First-principles data

Calculations on a (100)-oriented α-VIr surface (Cmmm) (11.5 Å slab) with r2SCAN meta-GGA yield a density of states N(E) averaged over approximately EF ± 0.2 eV of 1.023 states/eV per atom.
With r2SCAN meta-GGA, we obtain for AgAlSe₂ (P3m1) an elastic tensor component C11 of 108 GPa, an elastic tensor component C12 of 46.1 GPa, an elastic tensor component C13 of 42.9 GPa, an elastic tensor component C33 of 155 GPa, an elastic tensor component C44 of 14.6 GPa and an elastic tensor component C14 of -3.9 GPa.